| Crystal | Symmetry | Functional | Result |
|---|---|---|---|
| SrBaAl2 | Amm2, #38 | LDA | unit cell volume 264.9 Å³; number of formula units Z 2 |
| Hf3ZnCo2Ga3 | P-6 | PBEsol | unit cell volume 137.1 Å³; number of atoms in the cell 9 |
| YAcS3 | Pnma, #62 | r2SCAN+rVV10 | unit cell volume 496.8 Å³; number of formula units Z 4; volume per atom 24.84 Å³ |
| La2FeTe4 | P2_1/m, #11 | r2SCAN | unit cell volume (Z = 6) 1247 Å³; volume per atom 29.69 Å³ |
| Hf4BC3 | Pm-3m | r2SCAN | unit cell volume (Z = 1) 102.2 Å³; volume per atom 12.77 Å³ |
| tetragonal perovskite NaTaO3 | - | r2SCAN+rVV10 | unit cell volume 117.5 Å³; number of atoms in the cell 10 |
| Ti2SnO6 | P321, #150 | r2SCAN | unit cell volume (27 atoms) 290.8 Å³ |
| AgI | F-43m | PBEsol | unit cell volume (8 atoms) 268.1 Å³ |
| In5As3Sb2 | R3m, #160 | PBEsol | unit cell volume (hexagonal axes) 939.0 Å³; number of formula units Z 3 |
| BaHfAlP3 | Cmcm | r2SCANh | unit cell volume (24 atoms) 557.3 Å³ |
| CdCu3O4 | Pm-3m, #221 | PBEsol | unit cell volume (Z = 1) 82.34 Å³ |
| Hf2TiN3 | I4/mmm, #139 | SevenNet-0 (machine-learned potential) | unit cell volume 133.2 Å³; number of formula units Z 2 |